InSbS2 in No. 166
functional: r2SCAN+rVV10
absorption of a small sphere in water (400 to 700 nm): 24 μm²/μm³
absorption of a small sphere in water (700 to 1350 nm): 13 μm²/μm³